First-principles data

With r²SCAN, we obtain for hexagonal Fe (P6<sub>3</sub>/mmc) a states at the Fermi level per eV per atom of its element (Fe 3d) of 0.62.
With r²SCAN, we obtain for Ta3Nb3Rh2 (R32) a states at the Fermi level per eV per atom of its element (Ta 5d) of 0.37, a states at the Fermi level per eV per atom of its element (Nb 4d) of 0.49 and a states at the Fermi level per eV per atom of its element (Rh 4d) of 0.33.
Calculations on orthorhombic titanium gold silicide TiAuSi<sub>2</sub> (Cmcm) with r²SCAN yield a states at the Fermi level per eV per atom of its element (Ti 3d) of 1.27, a states at the Fermi level per eV per atom of its element (Au 5d) of 0.082 and a states at the Fermi level per eV per atom of its element (Si 3p) of 0.15.
With r²SCAN, we obtain for tetragonal La-Ag-Au-Zn compound La<sub>2</sub>Ag<sub>3</sub>AuZn<sub>4</sub> (P-4m2) a states at the Fermi level per eV per atom of its element (La 5d) of 1.84, a states at the Fermi level per eV per atom of its element (La 4f) of 0.15, a states at the Fermi level per eV per atom of its element (Ag 4d) of 0.052, a states at the Fermi level per eV per atom of its element (Au 5d) of 0.072 and a states at the Fermi level per eV per atom of its element (Zn 3d) of 0.009.
With r²SCAN, we obtain for Mo2N (Pmmn) a states at the Fermi level per eV per atom of its element (Mo 4d) of 0.45 and a states at the Fermi level per eV per atom of its element (N 2p) of 0.063.
With r²SCAN, we obtain for Sc2Pt9Ga (P4/mmm) a states at the Fermi level per eV per atom of its element (Sc 3d) of 0.15, a states at the Fermi level per eV per atom of its element (Pt 5d) of 0.78, a states at the Fermi level per eV per atom of its element (Ga 4s) of 0.037 and a states at the Fermi level per eV per atom of its element (Ga 4p) of 0.064.
With r²SCAN, we obtain for tetragonal Ni-Au-Zn compound NiAu<sub>4</sub>Zn<sub>2</sub> (I4/mmm) a states at the Fermi level per eV per atom of its element (Ni 3d) of 0.36, a states at the Fermi level per eV per atom of its element (Au 5d) of 0.063 and a states at the Fermi level per eV per atom of its element (Zn 3d) of 0.003.
With r²SCAN, we obtain for cubic Ti-Fe-Pt-Ga compound TiFePtGa (F-43m) a states at the Fermi level per eV per atom of its element (Ti 3d) of 0.38, a states at the Fermi level per eV per atom of its element (Fe 3d) of 0.53, a states at the Fermi level per eV per atom of its element (Pt 5d) of 0.15, a states at the Fermi level per eV per atom of its element (Ga 4s) of 0.018 and a states at the Fermi level per eV per atom of its element (Ga 4p) of 0.14.
With r²SCAN, we obtain for orthorhombic Ti-Ta-Nb compound Ti<sub>3</sub>Ta<sub>2</sub>Nb<sub>7</sub> (Immm) a states at the Fermi level per eV per atom of its element (Ti 3d) of 1.45, a states at the Fermi level per eV per atom of its element (Ta 5d) of 1.32 and a states at the Fermi level per eV per atom of its element (Nb 4d) of 1.14.